Calculated properties

With r2SCAN+U and HSE06, we obtain for LaMgMnSnO6 (space group Pc) (remark: signs depend on the cell's orientation) a piezoelectric strain coefficient (d11) of 1.9 pC/N, a piezoelectric strain coefficient (d12) of -0.3 pC/N, a piezoelectric strain coefficient (d13) of -4.6 pC/N, a piezoelectric strain coefficient (d15) of -2.1 pC/N, a piezoelectric strain coefficient (d24) of -1.6 pC/N and a piezoelectric strain coefficient (d26) of -4.3 pC/N.
With r2SCAN, we obtain for triclinic PtSi3As2 (space group P1) (remark: signs depend on the cell's orientation) a piezoelectric strain coefficient (d21) of 1.1 pC/N, a piezoelectric strain coefficient (d22) of -2.5 pC/N, a piezoelectric strain coefficient (d23) of 0.7 pC/N, a piezoelectric strain coefficient (d24) of 0.7 pC/N, a piezoelectric strain coefficient (d25) of -0.4 pC/N and a piezoelectric strain coefficient (d26) of 1.0 pC/N.
Calculations on tetragonal BeCN2 (space group I-4m2) with r2SCAN (remark: signs depend on the cell's orientation) yield a piezoelectric strain coefficient (d15) of -6.0 pC/N and a piezoelectric strain coefficient (d31) of 2.1 pC/N.
Calculations on tetragonal BaSnN2 (barium tin nitride) (space group I-42d) with r2SCAN (remark: signs depend on the cell's orientation) yield a piezoelectric strain coefficient (d14) of 8.9 pC/N and a piezoelectric strain coefficient (d36) of 105 pC/N.